First-principles data

DFT (r2SCAN) run on Dy(HCO₂)₃ (R3m) finished: maximum phonon frequency = 3071 cm^-1, centroid of the phonon DOS = 841 cm^-1, first-moment Debye temperature = 1613 K, largest phonon band gap = 1364 cm^-1, E_ZPE = 156.4 meV per atom, heat capacity per unit mass at constant volume and 298 K = 0.582 J/(g K)
r2SCAN+rVV10 run on CdCsDyTe₃ (Cmcm) finished: maximum phonon frequency = 174 cm^-1, highest Γ-point LO phonon wavenumber = 174 cm^-1, centroid of the phonon DOS = 89 cm^-1, first-moment Debye temperature = 171 K, largest phonon band gap = 0 cm^-1, E_ZPE = 16.5 meV per atom